Calculated properties

potassium lithium lead fluoride (KLiPbF₄) (space group #11) by r2SCAN shifted to the HSE06 gap+SOC → refractive index in the long-wavelength limit 1.61, high-frequency dielectric constant 2.59, n(589 nm) 1.64, long-wavelength Δn 0.031, refractive-index anisotropy at 589 nm 0.032, constringence 34
RbZn₂(BO₃)Br₂ (space group #155) by r2SCAN shifted to the HSE06 gap → refractive index in the long-wavelength limit 1.60, high-frequency dielectric constant 2.57, n(589 nm) 1.62, long-wavelength Δn 0.045, refractive-index anisotropy at 589 nm 0.050, constringence 43